Computed values

With r2SCAN, we obtain for TiIn₂MgO₆ (R3, #146) a quadrupole coupling size (Ti) of 9.45 MHz and a highest NQR line (Ti) of 2.02 MHz.
With r²SCAN+rVV10, we obtain for Ba₂SeS₆ (P1̄, #2) an electrons per atom (filled shells, Ba 5p) of 6.0, a band centre from the valence band top (filled shells, Ba 5p) of -12.90 eV, an electrons per atom (filled shells, Se 4p) of 4.6, a band centre from the valence band top (filled shells, Se 4p) of -2.15 eV, an electrons per atom (filled shells, S 3p) of 4.4 and a band centre from the valence band top (filled shells, S 3p) of -3.59 eV.
Calculations on the WC(101̄0)/NaO(101̄0) contact with r²SCAN+rVV10 with HSE06 band edges (remark: this method failed a lab check: a barrier's change between two metals on one substrate) yield an electron barrier of 2.24 eV and a hole barrier of 1.73 eV.
Calculations on Zn₉MgCa₂ (R3̄m, #166) with r2SCAN yield a permittivity at 633 nm (ε1) of -16 and a permittivity at 633 nm (ε2) of 19.
With MS2, we obtain for In₂MgSe₂S₂ (C2, #5) a hole mass (harmonic mean over directions) of 0.534 m_e.
With r²SCAN+rVV10, we obtain for TlNa₃As₂ (Ibam, #72) a formation energy of -0.38 eV per atom.
With r²SCAN+U, we obtain for NpInLiCl₆ (P3̄1c, #163) a calculated least direct gap of 1.54 eV and a calculated band gap with spin-orbit coupling of 1.41 eV.
Calculations on Cd₃CaCs₄Cl₁₂ (Im3̄m, #229) with r²SCAN+rVV10 yield an electrons per atom (filled shells, Cs 5p) of 6.0, a band centre from the valence band top (filled shells, Cs 5p) of -5.99 eV, an electrons per atom (filled shells, Cd 4d) of 10, a band centre from the valence band top (filled shells, Cd 4d) of -6.67 eV, an electrons per atom (filled shells, Cl 3p) of 5.7 and a band centre from the valence band top (filled shells, Cl 3p) of -1.27 eV.
Calculations on ReU₃O₁₂ (Im3̄m, #229) with PBEsol yield a bulk modulus of 163 GPa.
Calculations on Ta4Nb4Ru (I4/mmm) with r2SCAN yield a bulk modulus of 204 GPa.
With r²SCAN+rVV10, we obtain for Ba₂SiS₄ (P2₁/m, #11) (600 K) a lattice thermal conductivity of 0.71 W/(m K), an isotopically pure lattice thermal conductivity of 0.71 W/(m K), a lattice thermal conductivity in 100 nm grains of 0.61 W/(m K), a lattice thermal diffusivity of 0.47 mm²/s, an isochoric heat capacity of 1.51 MJ/(m³ K) and a heat capacity weighted anharmonic linewidth percent of frequency of 6.3.
With r2SCAN, we obtain for Al₂Ru₂CaB (P4/mmm, #123) a states at the Fermi level per eV per atom of its element (Ca 3d) of 0.30, a states at the Fermi level per eV per atom of its element (Ru 4d) of 0.43, a states at the Fermi level per eV per atom of its element (Al 3p) of 0.34 and a states at the Fermi level per eV per atom of its element (B 2p) of 0.12.
With r2SCAN, we obtain for WMg₃N₄ (Pmn2₁, #31) a cohesive energy with spin-orbit coupling of 5.06 eV/atom.
With r2SCAN, we obtain for SnCa₄S₅ (I4, #79) (300 K) a lattice thermal conductivity of 4.5 W/(m K), an isotopically pure lattice thermal conductivity of 4.5 W/(m K), a lattice thermal conductivity in 100 nm grains of 3.3 W/(m K), a lattice thermal diffusivity of 2.7 mm²/s, an isochoric heat capacity of 1.64 MJ/(m³ K) and a heat capacity weighted anharmonic linewidth percent of frequency of 1.9.
With PBEsol, we obtain for ZrTiSi (I4/mmm) a formation energy of -0.83 eV per atom.
Calculations on Nb₂TaB₆ (R3̄m, #166) with rSCAN yield a formation energy of -0.75 eV per atom.
With LDA, we obtain for Cd₂OS (P3m1, #156) (at 0.5 gigapascals) a lowest optical phonon at the zone centre (negative if imaginary) of 35.46 cm⁻¹.
Calculations on MnCo₃La₄O₁₂ (P1̄, #2) with r²SCAN+U yield a rms displacement along one axis at 298 K (La) of 0.072 Å, a rms displacement along one axis at 298 K (Co) of 0.059 Å, a rms displacement along one axis at 298 K (Mn) of 0.055 Å and a rms displacement along one axis at 298 K (O) of 0.086 Å.
Calculations on CuErLi₂Br₆ (C2, #5) with PBEsol yield a largest longitudinal piezoelectric stress coefficient of 0.42 C/m², a hydrostatic piezoelectric coefficient of 21.9 pC/N, a largest coupling of a longitudinal thickness vibration of 14.7 % and a least principal strain coefficient in a field along the polar axis of -12.14 pC/N.
With PET-OMAD-S (machine-learned potential), we obtain for Zn₅SSe₂Te₂ (I4̄m2, #119) (remark: without LO-TO splitting) a highest zone-center phonon frequency of 275 cm⁻¹.
Calculations on Sc₆Sb₅As (C2/m, #12) with r2SCAN yield a colour CIELAB (L*) of 72, a colour CIELAB (a*) of 2, a colour CIELAB (b*) of -1 and a colour CIELAB (C*) of 2.
With r²SCAN+SOC, we obtain for PdTl₂Cl₄ (P4/mmm, #123) a valence spin splitting of 0.00 meV, a valence spin splitting coefficient α of 0.00 eV Å, a conduction spin splitting of 0.00 meV and a conduction spin splitting coefficient α of 0.00 eV Å.
With r2SCAN, we obtain for GaAg₂Ca (Pnma, #62) a bulk modulus of 65 GPa.
With HSE06, we obtain for C₅H₉EuN₂O₈ (C222₁, #20) an electron density of states mass of 16 m_e, an effective density of conduction states at 300 K of 1.6e+21 per cm³, a hole mass of 5.3 m_e, a hole mass in the lightest direction of 2.7 m_e, a hole mass in the heaviest direction of 15 m_e and a hole density of states mass of 3.6 m_e.